monoclinic LaBiO4 (C2/c); r2SCAN meta-GGA; E above hull 18 meV per atom; atomization energy per atom 5.09 eV atom⁻¹; ρ 7.67 g/cm³; SOC-corrected formation energy -2.081 eV atom⁻¹
rhombohedral calcium zirconate (CaZrO3) (R-3c), on the lattice of SrZrO3; HSE06+BSE; real part of the complex refractive index at 589 nm with excitonic effects 2.176; vs observed: unstrained CaZrO3 (orthorhombic perovskite, Pnma): refractive index = 2.05 (at 589 nm, least principal value)
trigonal Mg11ZnSe12 (P3m1); HSE06 hybrid DFT; computed E_gap with SO coupling 2.80 eV
ZrTi3Si3Ge (Pm); r2SCAN meta-GGA; density of states within about 0.2 eV of the Fermi energy 0.358 states/eV per atom